DFT results

Bi4Ti9O18 in #2 was studied in PBEsol, where its bulk modulus equals 36 GPa. Gd3NbO7(100)/ZrCoBi(110) was studied in r2SCAN+rVV10 with HSE06 band edges (remark: 4f levels left out), where its valence offset (film less substrate) equals -2.86 eV and its conduction offset (film less substrate) equals 0.10 eV. Within r2SCAN+U, V4O3F9 in #1 is found to have an electron density of states mass of 6.0 m_e, an effective density of conduction states at 300 K of 3.7e+20 per cm³, a distance to the next conduction band of its spin of 0.30 eV, a distance to the conduction bottom of the other spin of 1.04 eV, a hole mass of 5.1 m_e and a hole density of states mass of 6.0 m_e. Within r2SCAN, RhSbTe in P213 (remark: signs depend on the cell's orientation) is found to have a piezoelectric stress coefficient (e14) of 0.19 C/m².